DFT-PBEsol gives TaRuIrCo [Pmmm] a Poisson's ratio (Voigt–Reuss–Hill average) of 0.276, a longitudinal sound velocity vl (polycrystalline) of 5.686 km s⁻¹, a polycrystalline transverse sound velocity of 3.163 km s⁻¹ and a Debye temperature ΘD from the average sound velocity of 439.5 K.
r2SCAN with HSE06 band edges gives interstitial O in Ag2CuAsO4 [P1] (remark: further charges may be stable) a number of unpaired electrons (q = 0) of 0.00 and a number of unpaired electrons (q = -1) of 1.
PET-MAD-S 1.6 (machine-learned potential) predicts that K2CaSnSe4 [P2/m] (remark: without LO-TO splitting) has a highest-frequency Γ mode without LO–TO splitting of 232 cm⁻¹.
r2SCAN+SOC predicts that TaPt5(100) [C2/m] (12.6 Å thick layer) (remark: doubtful: it includes the strain energy of another functional's geometry) has a surface formation energy of 2.10 J m-2.
DFT (r2SCAN) gives Ni3AuZn2 [P4/mmm] an intraband plasma frequency of 5.37 eV, a √⟨v_F²⟩ of 5.93 ×10⁵ m/s, an electrical resistivity times electron MFP of 10.8 ×10⁻¹⁶ Ω m², a minimum unscreened plasma frequency of 5.22 eV, a maximum Drude plasma frequency of 5.66 eV and a ρλ product along the best axis of 9.49 ×10⁻¹⁶ Ω m².
DFT (LDA) predicts that CsCl-type TiRu (uniaxial strain ε = -0.75% along [111]) has a density of states N(E) averaged over approximately EF ± 0.2 eV of 0.262 states/eV per atom, an avg. Fermi velocity vF of 7.153 10⁵ m/s, a strain-induced change in total energy of 0.652 meV/atom and a σ (uniaxial, tension positive) of -1.878 GPa.
DFT (r2SCAN) gives SrNi2Si [P63/mmc] a Bader partial charge averaged over Sr sites of 1.34 e, a Bader partial charge averaged over Ni sites of -0.58 e and a Bader partial charge averaged over Si sites of -0.19 e.
DFT (r2SCAN) gives BaAuNpO6 [C2] a hull distance of 162 meV/atom, a crystal binding energy relative to isolated atoms of 5.07 eV per atom, a density of 7.09 g/cm³ and a ΔHf (incl. SOC) of -2.133 eV per atom.
DFT (r2SCAN) gives Rb2OsF6 [I4/mmm] a minimum Os–F interatomic distance of 1.91 Å and a minimum Rb–F interatomic distance of 3.02 Å.
r2SCAN+rVV10 predicts that SiAlPOx glass (Si:Al:P = 82:10:8) (remark: a learned potential made the glass) has a high-frequency dielectric constant of 2.20 and a static dielectric constant of 4.09.
DFT (r2SCAN) predicts that a TaV2 contact to ZnTe(001) has an interfacial energy per unit area (γ_int) of 0.65 J m-2.
rVV10 gives As2SeTe2 [R-3m] (remark: without LO-TO splitting) a highest-frequency Γ mode without LO–TO splitting of 203 cm⁻¹.
DFT (r2SCAN) gives BaPd(SeO3)2 [C2/c] a first moment of the normalized barium partial phonon density of states of 90 cm⁻¹, a first moment of the normalized palladium partial phonon density of states of 189 cm⁻¹, a first moment of the normalized selenium partial phonon density of states of 243 cm⁻¹ and a first moment of the normalized oxygen partial phonon density of states of 425 cm⁻¹.
DFT (r2SCAN) predicts that Zr2Ni2IrPtAl2 [P-4m2] has a Bader partial charge averaged over Zr sites of 1.69 e, a Bader partial charge averaged over Ni sites of -0.68 e, a Bader partial charge averaged over Ir sites of -2.74 e, a Bader partial charge averaged over Pt sites of -2.46 e and a Bader partial charge averaged over Al sites of 1.59 e.
DFT (r2SCAN) gives Mg16Al12Ge [R3m] a ρ × λ (worst axis) of 23.5 ×10⁻¹⁶ Ω m².
r2SCAN+rVV10 gives TmHIBr [R3m] a mean atomic volume of 23.3 Å3/atom.